Computed values

Compound, Symmetry, Functional, Remark, Result
Nb₇Ru, I4/mmm, r2SCAN-L, -, volume of the unit cell 279.3 Å³; number of atoms in the cell 16; volume per atom 17.46 Å³
Ti4CrC2N3, I4mm, HSEsol, not the ground state; doubtful, volume of the unit cell 185.8 Å³; number of formula units Z 2
Pb7S5Te2, C2/m, GGA-PBEsol, -, volume of the unit cell (28 atoms) 777.6 Å³
β′-TaRu, -, r2SCAN meta-GGA, -, volume of the unit cell 31.44 Å³; number of formula units Z 1
rock-salt SrS, Fm-3m, AM05, -, volume of the unit cell (Z = 4) 216.2 Å³
ordered Ga₀.₄Al₀.₆P₀.₆Sb₀.₄, Imm2, HSE06 hybrid DFT, -, volume of the unit cell (20 atoms) 472.4 Å³
Au6Cd, R-3, HSE06 hybrid DFT, -, volume of the unit cell (hexagonal axes) 377.5 Å³; number of formula units Z 3
CrBS₃, R3̄c, GGA-PBE, -, "volume of the unit cell (hexagonal axes, Z = 6) 481.5 Å³"
ScAsO4, P21/c, rSCAN, -, volume of the unit cell 124.5 Å³; number of atoms in the cell 12
Cr₄₆Rh₇Al₆, I4/mmm, r2SCAN meta-GGA, -, volume of the unit cell (Z = 2) 1545 Å³
K₄BeP₂, R3̄m, PET-OMAD-S (machine-learned potential), -, "volume of the unit cell (hexagonal axes, Z = 3) 656.7 Å³; volume per atom 31.27 Å³"
MgY2GeO6, P4/mmm, GGA-PBEsol, -, volume of the unit cell (10 atoms) 106.9 Å³
MnNi₆Mg, P6̄m2, PET-OMat-S (machine-learned potential), -, volume of the unit cell 92.90 Å³; number of atoms in the cell 8; volume per atom 11.61 Å³
Ti₂Mo₂CN, I4̄m2, GGA-PBE, -, volume of the unit cell (12 atoms) 153.5 Å³
KLiO2, C2/m, r2SCAN meta-GGA, -, volume of the unit cell 204.0 Å³; number of atoms in the cell 16; volume per atom 12.75 Å³
In₂AlPAs₂, I4̄m2, DFT-LDA, -, volume of the unit cell 297.9 Å³; number of atoms in the cell 12
sederholmite (NiSe), -, GGA-PBEsol, -, volume of the unit cell (4 atoms) 59.02 Å³
Pd₈SnTe₂, C2/m, r2SCAN meta-GGA, -, volume of the unit cell (22 atoms) 377.5 Å³; volume per atom 17.16 Å³
HfZr₂MoF₁₂, R3̄m, PET-OMat-S (machine-learned potential), -, "volume of the unit cell (hexagonal axes, Z = 3) 934.2 Å³"
HgBe₃S₂Se₂, Pmm2, GGA-PBEsol, -, volume of the unit cell (Z = 1) 143.3 Å³
Ir4P4Te3S, R3, MACE-MPA-0 (machine-learned potential), -, volume of the unit cell (hexagonal axes) 654.0 Å³; number of formula units Z 3
TbMgGa₃, Cmcm, r2SCAN meta-GGA, -, volume of the unit cell (Z = 4) 410.8 Å³
NiTi₅P₂S₄, Pmma, r2SCAN meta-GGA, -, volume of the unit cell 379.9 Å³; number of atoms in the cell 24
DyRh₃C, Pm3̄m, MACE-MPA-0 (machine-learned potential), -, volume of the unit cell 71.96 Å³; number of formula units Z 1
hcp Sc, P63/mmc, r2SCAN meta-GGA, -, volume of the unit cell (2 atoms) 50.02 Å³
Nb8Cr, I4/mmm, GGA-PBEsol, -, volume of the unit cell (Z = 2) 302.7 Å³
Li₂ZrF₆, P3̄1m, B3LYP, -, volume of the unit cell 101.8 Å³; number of formula units Z 1
BaY₂O₄, Pnma, r2SCAN meta-GGA, -, volume of the unit cell (28 atoms) 436.2 Å³; volume per atom 15.58 Å³
Hf₂Zr₂O, P4/mmm, MACE-MPA-0 (machine-learned potential), -, volume of the unit cell 92.82 Å³; number of atoms in the cell 5
CoPt, P2₁/m, PET-OMat-S (machine-learned potential), -, volume of the unit cell 53.96 Å³; number of atoms in the cell 4; volume per atom 13.49 Å³
BaPdRuSi2, I-4m2, PET-OMAD-S (machine-learned potential), -, volume of the unit cell (10 atoms) 199.8 Å³
AgCuIn₂Te₄, I4̄, PBE0, -, volume of the unit cell 516.2 Å³; number of formula units Z 2